Simulation summary

r2SCAN predicts that rhombohedral BaCo<sub>12</sub>B<sub>6</sub> (space group R-3m) has a cell volume V (hexagonal axes) of 583.7 Å³ and a number of atoms in the cell of 57.
r2SCAN gives orthorhombic SrCaMgAsSb (space group Cmc2<sub>1</sub>) a cell volume V of 592.3 Å³ and a number of formula units Z of 4.
PBEsol gives half-Heusler ScNiSb (space group F-43m) a cell volume V (Z = 4) of 219.9 Å³.
PBE predicts that hexagonal Ba<sub>3</sub>CrN<sub>3</sub> (space group P6<sub>3</sub>/m) has a cell volume V of 334.6 Å³ and a number of formula units Z of 2.
r2SCAN predicts that monoclinic CsRb<sub>3</sub>Zn<sub>2</sub>Pb<sub>2</sub> (space group Pm) has a cell volume V of 334.6 Å³, a number of atoms in the cell of 8 and a volume per atom of 41.83 Å³.
PBE gives rock-salt nickelous oxide (remark: not the ground state) a cell volume V of 74.82 Å³ and a number of formula units Z of 4.
r2SCAN gives TaIrAs (space group Pnma) a cell volume V of 186.8 Å³ and a number of formula units Z of 4.
PBEsol predicts that trigonal TaNbGe (space group P3m1) has a cell volume V (Z = 1) of 53.24 Å³.
MS-PBEl predicts that eta-Cu<sub>2</sub>In has a cell volume V of 88.96 Å³ and a number of formula units Z of 2.
r2SCAN predicts that hexagonal distrontium silicide (Sr<sub>2</sub>Si) (space group P6<sub>3</sub>/mmc) has a cell volume V (Z = 2) of 190.0 Å³ and a volume per atom of 31.67 Å³.
PBE gives cubic In<sub>3</sub>GaN<sub>4</sub> (space group P-43m) a cell volume V of 119.4 Å³ and a number of formula units Z of 1.
r2SCAN+rVV10 predicts that cubic zirconium monoarsenide (ZrAs) (space group Fm-3m) has a cell volume V (Z = 4) of 161.4 Å³.
PBEsol predicts that tetragonal Hf<sub>5</sub>Zr<sub>2</sub>C<sub>7</sub> (space group I4/mmm) has a cell volume V of 346.0 Å³ and a number of atoms in the cell of 28.
PBE predicts that tetragonal KIr<sub>2</sub>P<sub>2</sub> (space group I4/mmm) has a cell volume V (Z = 2) of 207.2 Å³.
r2SCAN+rVV10 predicts that monoclinic Ca<sub>5</sub>Bi<sub>6</sub>NiO<sub>12</sub>Cl<sub>6</sub> (space group Pm) has a cell volume V of 544.2 Å³ and a number of atoms in the cell of 30.
HSEsol predicts that monoclinic ZrTi<sub>3</sub>Si<sub>4</sub> (space group Pm) has a cell volume V of 120.4 Å³ and a number of atoms in the cell of 8.